First-principles data

Co2IrTi3 (space group P4/mmm); PBEsol; cell volume V: 80.05 Å³; number of atoms in the cell: 6
Rb2Cd3(SO4)3(OH)2·2H2O (space group Cmc21); r2SCAN; conventional cell volume (120 atoms): 1536 Å³; volume per atom: 12.80 Å³
CsNi3FeO8 (space group R-3m); r²SCAN+U; volume of the conventional unit cell (hexagonal axes): 610.0 Å³; number of formula units Z: 3
Hf5Se7Te (space group Cm); PBEsol; conventional cell volume: 596.8 Å³; number of formula units Z: 2
Cl2Cs2I4Sn (space group I4/mmm); PBEsol; unit cell volume (Z = 2): 715.9 Å³; volume per atom: 39.77 Å³
Mo3S2Te4 (space group P3m1); HSE06+D3(BJ); unit cell volume (Z = 1): 191.2 Å³
Ho2Ir2Zn (space group Immm); r2SCAN; volume of the unit cell (Z = 2): 195.2 Å³
YCo2SiAs (space group Fmm2); HSE06 (remark: doubtful); cell volume V (20 atoms): 309.9 Å³
ScRhAl5 (space group P4/mmm); r2SCAN; unit cell volume: 118.1 Å³; number of atoms in the cell: 7
Ca3O12Sr (space group C2); r2SCAN; cell volume: 406.3 Å³; number of formula units Z: 2
Ag2Al5 (space group C2/m); AM05; cell volume (14 atoms): 227.0 Å³
S4SnZr (space group Cmmm); PBEsol; cell volume: 272.9 Å³; number of formula units Z: 2
In4S4Se (space group C2/m); r2SCAN; cell volume: 423.1 Å³; number of atoms in the cell: 18
BCCo4Sc2Si2 (space group Amm2); r2SCAN; conventional cell volume (20 atoms): 226.4 Å³
Ag2AsBiSc4Se4 (space group C222); MS0; volume of the unit cell (24 atoms): 703.3 Å³; volume per atom: 29.30 Å³
MnNi2Zn (space group Fm-3m); r²SCAN+rVV10; unit cell volume (16 atoms): 188.0 Å³; volume per atom: 11.75 Å³
Mn4Ru2Al3Ga3 (space group I4/mmm); r2SCAN; unit cell volume: 327.8 Å³; number of formula units Z: 2; volume per atom: 13.66 Å³
CuGaSc (space group Imm2); r2SCAN; volume of the conventional unit cell (Z = 4): 197.0 Å³
breithauptite (nickel antimonide); r²SCAN+rVV10; unit cell volume (Z = 2): 67.68 Å³
B4InN6Sc (space group P3m1); PBEsol; cell volume (12 atoms): 101.8 Å³; volume per atom: 8.480 Å³
GST-225 (space group Cm); MACE-MPA-0 (machine-learned potential); volume of the conventional unit cell: 584.6 Å³; number of formula units Z: 2
MoNi4Ti5 (space group P4/mmm); r2SCAN; unit cell volume (Z = 1): 138.8 Å³
Cu3O4Y (space group Pm-3n); r2SCAN; unit-cell volume: 175.2 Å³; number of atoms in the cell: 16
As4CrMg5 (space group Pmmn); r²SCAN+rVV10; unit cell volume (20 atoms): 460.6 Å³